La2CuFeO6 (R-3); r²SCAN+U; unit-cell volume (hexagonal axes): 360.3 Å³; number of atoms in the cell: 30
BaSeO3 (#11); r²SCAN+rVV10; unit-cell volume (10 atoms): 170.8 Å³; volume per atom: 17.08 Å³
WFe2Pt (#119); r²SCAN; unit-cell volume: 107.9 Å³; number of atoms in the cell: 8
Na3AuS2 (R32); MACE-MPA-0 (machine-learned potential); unit-cell volume (hexagonal axes, 18 atoms): 550.4 Å³
Bi3SbTe6 (#160); PET-OMat-S+D3(BJ) (machine-learned potential); unit-cell volume (hexagonal axes): 1002 Å³; number of atoms in the cell: 30
hcp W; PET-OMat-S (machine-learned potential); unit-cell volume (2 atoms): 33.15 Å³
YCrNbO7 (R3m); r²SCAN+rVV10; unit-cell volume (hexagonal axes): 475.8 Å³; number of formula units Z: 3
TiSnSe2Te2 (#6); rev-vdW-DF2; unit-cell volume: 162.8 Å³; number of atoms in the cell: 6
BaAg2SnS2Te2 (#5); HISS+SOC; unit-cell volume (16 atoms): 481.2 Å³
InGa4P5 (#8); PBEsol; unit-cell volume: 420.9 Å³; number of formula units Z: 2
RuCo2NiSi8 (#12); PBEsol; unit-cell volume (24 atoms): 317.7 Å³; volume per atom: 13.24 Å³
TlSbO2 (#9); r²SCAN; unit-cell volume: 335.5 Å³; number of atoms in the cell: 16
VO2F (#1); r²SCAN; unit-cell volume: 374.7 Å³; number of atoms in the cell: 32
CaGeTe2 (#6); r²SCAN+rVV10; unit-cell volume (Z = 1): 122.0 Å³; volume per atom: 30.51 Å³
Ce4ZrO10 (#166); r²SCAN; unit-cell volume (hexagonal axes): 581.0 Å³; number of atoms in the cell: 45; volume per atom: 12.91 Å³
Ba3TiTc2O9 (P4/mmm); r²SCAN; unit-cell volume (15 atoms): 194.7 Å³
YAuPb (F-43m); PBEsol; unit-cell volume (12 atoms): 305.0 Å³
YAg (#63); optB88-vdW; unit-cell volume (Z = 4): 195.5 Å³; volume per atom: 24.44 Å³
BiTiO3 (#160); MACE-MPA-0 (machine-learned potential); unit-cell volume (hexagonal axes): 196.8 Å³; number of atoms in the cell: 15; volume per atom: 13.12 Å³
AgCuHgI4 (P222); r²SCAN+rVV10; unit-cell volume: 242.1 Å³; number of atoms in the cell: 7
wurtzite CuCl; PET-OMAD-S+D3(BJ) (machine-learned potential); unit-cell volume (Z = 2): 71.37 Å³
Ba2CdC3N6 (#12); BLYP; unit-cell volume (Z = 2): 453.9 Å³
Pd3Te2 (#155); r²SCAN; unit-cell volume (hexagonal axes, Z = 3): 322.4 Å³
Sr2Pd4Zn3Al (#115); r²SCAN; unit-cell volume: 196.6 Å³; number of atoms in the cell: 10